According to r²SCAN, Ir2NiY4 in R-3m has a hull distance of 12 meV/atom, an E_coh of 5.76 eV/atom, a N(E_F) of 0.48 per eV per atom, a Sommerfeld constant without mass enhancement of 7.91 mJ/(mol K²), a mass per unit volume of 8.52 g/cc and a SOC-corrected formation energy of -0.698 eV/atom.
At the r2SCAN+rVV10 level, Sr2MnGaTe5 in Cmc21 shows a hull distance of 70 meV/atom, an E_coh of 3.63 eV/atom, a N(E_F) of 0.16 per eV per atom, a Sommerfeld constant without mass enhancement of 3.33 mJ/(mol K²), a mass per unit volume of 5.43 g/cc and a SOC-corrected formation energy of -1.077 eV/atom.
At the r2SCAN+U level, La5O17Ti5 in Pnnm shows a hull distance of 9 meV/atom, a N(E_F) of 0.07 per eV per atom, a Sommerfeld constant without mass enhancement of 4.3 mJ/(mol K²) and a mass per unit volume of 5.86 g/cc.
According to r²SCAN, NbNi4P2 in P42/mnm has a hull distance of 0.0 meV/atom, an E_coh of 5.21 eV/atom, a N(E_F) of 0.64 per eV per atom, a Sommerfeld constant without mass enhancement of 10.50 mJ/(mol K²) and a mass per unit volume of 7.99 g/cc.
At the r²SCAN level, Ag4BaCaMg2 in R-3m shows a hull distance of 36 meV/atom, an E_coh of 2.60 eV/atom, a N(E_F) of 0.47 per eV per atom, a Sommerfeld constant without mass enhancement of 8.88 mJ/(mol K²) and a mass per unit volume of 5.26 g/cc.
According to r²SCAN, Rh3BiH in Pm-3m has a hull distance of 0.0 meV/atom, an E_coh of 4.27 eV/atom, a N(E_F) of 0.61 per eV per atom, a Sommerfeld constant without mass enhancement of 7.15 mJ/(mol K²), a mass per unit volume of 13.05 g/cc and a SOC-corrected formation energy of -0.033 eV/atom.
At the r²SCAN level, Ca2RhIr3Sb4 in P-4m2 shows a hull distance of 60 meV/atom, an E_coh of 4.72 eV/atom, a N(E_F) of 0.41 per eV per atom, a Sommerfeld constant without mass enhancement of 9.7 mJ/(mol K²), a mass per unit volume of 9.68 g/cc and a SOC-corrected formation energy of -0.585 eV/atom.
According to r²SCAN, La4Mg7Si6 in C2/m has a hull distance of 8 meV/atom, an E_coh of 3.79 eV/atom, a N(E_F) of 0.35 per eV per atom, a Sommerfeld constant without mass enhancement of 13.9 mJ/(mol K²) and a mass per unit volume of 3.73 g/cc.
At the r2SCAN+rVV10 level, AsBi2PY4 in P2/m shows a hull distance of 41 meV/atom, an E_coh of 5.09 eV/atom, a N(E_F) of 0.14 per eV per atom, a Sommerfeld constant without mass enhancement of 2.72 mJ/(mol K²), a mass per unit volume of 6.74 g/cc and a SOC-corrected formation energy of -1.454 eV/atom.
According to r²SCAN, Ir5Ti4Zr in P4/mmm has a hull distance of 38 meV/atom, an E_coh of 6.94 eV/atom, a N(E_F) of 0.72 per eV per atom, a Sommerfeld constant without mass enhancement of 17.0 mJ/(mol K²), a mass per unit volume of 13.42 g/cc and a SOC-corrected formation energy of -0.927 eV/atom.
According to r²SCAN, InPt2SnSr in P4/nmm has a hull distance of 14 meV/atom, an E_coh of 4.60 eV/atom, a N(E_F) of 0.52 per eV per atom, a Sommerfeld constant without mass enhancement of 6.15 mJ/(mol K²), a mass per unit volume of 10.16 g/cc and a SOC-corrected formation energy of -0.806 eV/atom.
According to r²SCAN, CuMgPd6 in P4/mmm has a hull distance of 22 meV/atom, an E_coh of 4.04 eV/atom, a N(E_F) of 1.05 per eV per atom, a Sommerfeld constant without mass enhancement of 19.84 mJ/(mol K²) and a mass per unit volume of 10.29 g/cc.
According to r²SCAN, GaNiPd in P4/nmm has a hull distance of 44 meV/atom, an E_coh of 4.31 eV/atom, a N(E_F) of 0.50 per eV per atom, a Sommerfeld constant without mass enhancement of 3.51 mJ/(mol K²) and a mass per unit volume of 9.73 g/cc.
According to r²SCAN, Ni5Sn3 in C2/c has a hull distance of 21 meV/atom, an E_coh of 4.31 eV/atom, a N(E_F) of 0.60 per eV per atom, a Sommerfeld constant without mass enhancement of 11.44 mJ/(mol K²), a mass per unit volume of 9.42 g/cc and a SOC-corrected formation energy of -0.179 eV/atom.
According to r²SCAN, B2MoW in Pmc21 has a hull distance of 37 meV/atom, an E_coh of 6.92 eV/atom, a N(E_F) of 0.46 per eV per atom, a Sommerfeld constant without mass enhancement of 4.32 mJ/(mol K²), a mass per unit volume of 12.08 g/cc and a SOC-corrected formation energy of -0.410 eV/atom.
According to r²SCAN, CoNbRuSc in F-43m has a hull distance of 42 meV/atom, an E_coh of 5.74 eV/atom, a N(E_F) of 0.38 per eV per atom, a Sommerfeld constant without mass enhancement of 3.56 mJ/(mol K²) and a mass per unit volume of 7.96 g/cc.